DFT results

Task: estimate the r²SCAN result for a (001)-oriented tetragonal NaMgAs surface (P4/nmm) (Na-terminated, with As beneath).
Answer: tensile surface stress averaged over directions 0.5 N/m

Q: What does r²SCAN give for hexagonal HfWN2 (P6_3/mmc)?
A: The shear modulus is 141 GPa and the Young's modulus is 365 GPa.

Task: estimate the optB86b-vdW result for a nanosheet of tetragonal Hf3Se2 (I4/mmm) (3 monolayers).
Answer: density of states within about 0.2 eV of the Fermi level 0.316 states/eV per atom

Task: estimate the r²SCAN result for orthorhombic Ni2S (Cmc2_1).
Answer: permittivity at 633 nm (ε1) 4.8 and permittivity at 633 nm (ε2) 18